Calculated properties

At the DFT-r2SCAN level, Ba3CeCr2O9 (P-3m1) (remark: the magnetic order is undecided) shows a magnetic moment per formula unit of 0.00 μB.
According to DFT-r2SCAN, Fe<sub>3</sub>Co<sub>4</sub>Al (P4/mmm) has a total spin moment per formula unit of 14.95 μB.
According to DFT-r2SCAN, MgAu2 (Cmcm) has a total magnetization per formula unit of 0.00 μ_B.
At the r2SCAN+rVV10 level, LiCl<sub>3</sub>·2H<sub>2</sub>O (P2/m) shows a magnetic moment per formula unit of 0.00 μB.
According to DFT-PBEsol, Dy<sub>2</sub>TaNbO<sub>8</sub> (P2) (remark: another spin order may be lower) has a net moment of 10.00 μB/formula unit.
At the r2SCAN+rVV10 level, La<sub>3</sub>NbS<sub>5</sub> (C2/m) shows a magnetic moment of 0.00 μB per formula unit.
At the r2SCAN+U+rVV10 level, LiTiCl<sub>3</sub> (C222) shows a net moment per formula unit of 0.00 μB.
According to DFT-r2SCAN, hafnium monohydride (HfH) (P-3m1) has a total magnetic moment of 0.00 μB per formula unit.
At the DFT-r2SCAN level, Hf<sub>24</sub>GaGe<sub>15</sub> (Imm2) shows a total spin moment of 0.00 μB/formula unit.
At the DFT-HSE06 level, Li2PdH2 (I4/mmm) shows a magnetic moment of 0.00 μB/formula unit.
At the r2SCAN+rVV10 level, HgIn2NpBr6 (R3) shows a total magnetic moment per formula unit of 0.00 μB.
According to r2SCAN+U, CuMgSnVO<sub>6</sub> (P-1) has a total magnetic moment of 0.00 μB/formula unit.
According to DFT-r2SCAN, Ti2OF5 (Imm2) has a magnetic moment of 1.00 μB/formula unit.
According to DFT-r2SCAN, Hg<sub>4</sub>Te<sub>3</sub>S (I-42m) has a net moment per formula unit of 0.00 μB.
According to DFT-HSE06, Ag<sub>2</sub>Ni<sub>5</sub> (I4/mmm) (remark: doubtful: the cell isn't fully relaxed; another spin order may be lower) has a magnetic moment of 4.34 μB per formula unit.
At the r2SCAN+U level, TiVO<sub>4</sub> (Pmc2<sub>1</sub>) shows a magnetic moment of 0.00 μB/formula unit.